Zn2AsI (space group I-42d); r2SCAN+rVV10; unit cell volume: 429.0 Å³; number of atoms in the cell: 16; volume per atom: 26.81 Å³